First-principles data

Crystal, Space group, Method, Interband ε2 (0.5 eV), Interband ε2 (0.75 eV), Interband ε2 (1 eV), Interband ε2 (1.25 eV), Interband ε2 (1.5 eV), Interband ε2 (2 eV)
intermetallic Co2In2Ga, No. 71, DFT-r2SCAN, 15, 17, 20, 21, 18, 19